Calculated properties

| crystal | space group | case | method | ZPL position for hole capture by a center of charge 0 [eV] | Franck-Condon shift d_FC for capture of a hole by a center of charge 0 [eV] | ⟨ħω⟩ (h⁺ capture, initial q = 0) [meV] | lower limit of the Huang-Rhys parameter for hole capture at q = 0 | classical NMP hole-capture barrier (initial charge state 0) [eV] | peak emission energy E_em for hole capture at charge 0 (if radiative) [eV] |
|---|---|---|---|---|---|---|---|---|---|
| Sr2V2O7 | C2/m | Mo on V's site | r2SCAN with HSE06 band edges | 3.77 | 0.74 | 92 | 8.0 | 3.13 | 3.03 |